* Mg5TiIr6 in Immm: r2SCAN shear modulus 89.2 GPa, Young's modulus 228 GPa, Poisson ratio 0.28, density 12.5 g/cm³, hydrostatic bulk modulus 171 GPa, universal anisotropy index 0.25
* Pd9Al2Sb in P4/mmm: r2SCAN shear modulus 53.9 GPa, Young's modulus 147 GPa, Poisson ratio 0.36, density 10.4 g/cm³, hydrostatic bulk modulus 175 GPa, universal anisotropy index 1.2
* O5RuS in C2/c: r2SCAN shear modulus 64.3 GPa, Young's modulus 155 GPa, Poisson ratio 0.21, density 4.40 g/cm³, hydrostatic bulk modulus 64.5 GPa, universal anisotropy index 3.8
* La5YTe6 in C2/m: r²SCAN+rVV10 shear modulus 23.9 GPa, Young's modulus 63.5 GPa, Poisson ratio 0.33, density 6.52 g/cm³, hydrostatic bulk modulus 61.8 GPa, universal anisotropy index 7.2
* CsRbTi4V6O24 in R-3: r²SCAN+U shear modulus 42 GPa, Young's modulus 99 GPa
* RhSc3Y in Pmmn: r2SCAN shear modulus 22.1 GPa, Young's modulus 59.1 GPa, Poisson ratio 0.34, density 4.62 g/cm³, hydrostatic bulk modulus 60.9 GPa, universal anisotropy index 0.80
* Cr3InMn2Se8 in R-3m: r2SCAN shear modulus 27.8 GPa, Young's modulus 73.7 GPa, Poisson ratio 0.33, density 5.32 g/cm³, hydrostatic bulk modulus 70.1 GPa, universal anisotropy index 0.47
* Al8Mg15Ni7O15 in P4/mmm: PBEsol shear modulus 108 GPa, Young's modulus 264 GPa
* Ag3SnSr2 in Pmc21: r2SCAN shear modulus 18.7 GPa, Young's modulus 49.3 GPa, Poisson ratio 0.32, density 6.43 g/cm³, hydrostatic bulk modulus 43.9 GPa, universal anisotropy index 0.58
* Al5Fe3 in P4/mmm: r2SCAN shear modulus 106 GPa, Young's modulus 247 GPa, Poisson ratio 0.17, density 5.03 g/cm³, hydrostatic bulk modulus 125 GPa, universal anisotropy index 0.53
* Y4CuO7 in C2/m: r2SCAN shear modulus 59.1 GPa, Young's modulus 156 GPa, Poisson ratio 0.32, density 5.71 g/cm³, hydrostatic bulk modulus 132 GPa, universal anisotropy index 3.8
* Fe2InNNi in P4/mmm: r2SCAN shear modulus 84.9 GPa, Young's modulus 218 GPa, Poisson ratio 0.28, density 8.42 g/cm³, hydrostatic bulk modulus 166 GPa, universal anisotropy index 0.06